According to DFT (PBE), a neutral vacancy on the Co sublattice (VCo) in layered lithium cobalt oxide (calculated in a cell of 28 atoms) has a net spin magnetic moment per cell of 2.998 μ_B and a maximum spin magnetic moment on a single atom of 0.356 μ_B.